According to r2SCAN, PdAuAl4 (P4/mmm) has a volume of the unit cell of 105.8 Å³ and a number of formula units Z of 1.
According to r2SCAN, β-YbBO3 has a unit-cell volume (hexagonal axes) of 342.3 Å³, a number of atoms in the cell of 30 and a volume per atom of 11.41 Å³.
According to LDA, C6H28N6S6Si2 (P-1, no. 2) (remark: doubtful: the cell isn't fully relaxed) has a cell volume V of 898.6 Å³ and a number of atoms in the cell of 96.
At the PET-OMat-S (machine-learned potential) level, Ta2W2MoN5 (C2) shows a unit cell volume (20 atoms) of 211.5 Å³.
At the r2SCAN level, LaTiNbO6 (P3, no. 143) shows a unit cell volume (9 atoms) of 121.9 Å³ and a volume per atom of 13.54 Å³.
According to vdW-DF-cx, pyrite-type RuS2 has a unit cell volume of 176.0 Å³ and a number of formula units Z of 4.
At the rVV10 level, HfZrTaSe6 (Cm, no. 8) shows a conventional cell volume of 445.2 Å³ and a number of formula units Z of 2.
According to r2SCAN+rVV10, RbC4PO3 (P1, no. 1) has a volume of the unit cell of 740.3 Å³ and a number of atoms in the cell of 54.
According to r2SCAN, SiC (Pbca) has a unit cell volume (Z = 8) of 172.2 Å³.
According to r2SCAN+rVV10, stannite-type Ag2ZnSnS4 has a cell volume V of 361.0 Å³ and a number of atoms in the cell of 16.
At the r2SCAN level, BaAgSb (P6_3/mmc, no. 194) shows a unit cell volume (Z = 2) of 191.0 Å³.
According to r2SCAN, Fe47AlGe16 (I4/mmm, no. 139) has a volume of the conventional unit cell of 1580 Å³ and a number of formula units Z of 2.
According to r2SCAN+U, NaMo2O4 (P-1) has a volume of the conventional unit cell (14 atoms) of 190.1 Å³ and a volume per atom of 13.58 Å³.
At the r2SCAN level, TbAl4 (Imma) shows a volume of the unit cell of 376.4 Å³, a number of atoms in the cell of 20 and a volume per atom of 18.82 Å³.
At the HSE06+D3(BJ) level, C14H14N4O4 (P-1, no. 2) shows a unit cell volume (Z = 1) of 342.8 Å³.
According to PET-MAD-S 1.6 (machine-learned potential), Pb4SnSe5 (R-3m, no. 166) has a cell volume V (hexagonal axes) of 876.0 Å³, a number of formula units Z of 3 and a volume per atom of 29.20 Å³.
At the LDA level, BaMg2Si2 (I4/mmm, no. 139) shows a conventional cell volume of 226.2 Å³, a number of formula units Z of 2 and a volume per atom of 22.62 Å³.
According to r2SCAN+rVV10, SrBi5O9 (P1, no. 1) has a unit cell volume of 257.2 Å³ and a number of atoms in the cell of 15.
At the r2SCAN level, Ti3RuCoCu (I4/mmm) shows a volume of the unit cell (24 atoms) of 338.5 Å³ and a volume per atom of 14.10 Å³.
At the r2SCAN+rVV10 level, RbAu2Br6Cl (Cc) shows a volume of the unit cell (Z = 4) of 1232 Å³ and a volume per atom of 30.81 Å³.
According to r2SCAN, Hf5CuPb3 (P6_3/mcm, no. 193) has a unit cell volume (18 atoms) of 380.3 Å³.
At the rigid-ion Morse (force field) level, Mg2SiGeO6 (R3, no. 146) shows a volume of the conventional unit cell (hexagonal axes) of 287.4 Å³, a number of formula units Z of 3 and a volume per atom of 9.581 Å³.
At the r2SCAN level, Pt3Si (I4/mcm, no. 140) shows a volume of the conventional unit cell (16 atoms) of 235.7 Å³.
At the HSE06 level, RbAlSbH (P6_3mc, no. 186) shows a conventional cell volume (8 atoms) of 220.9 Å³ and a volume per atom of 27.62 Å³.